First-principles data

formula  space group  functional  result
AlTa$_3$O$_3$N$_4$  Amm2, no. 38  DFT-r2SCAN  cell volume V (22 atoms) 270.6 Å³
RaNiSi (radium nickel silicide)  Pnma, no. 62  DFT-r2SCAN  cell volume V 314.8 Å³; number of formula units Z 4
W-Ru-Ni compound W$_3$Ru$_2$Ni  P4/mmm, no. 123  DFT-PBEsol  cell volume V 84.29 Å³; number of formula units Z 1
In2PO5  P-1  DFT-PBEsol  cell volume V 200.7 Å³; number of atoms in the cell 16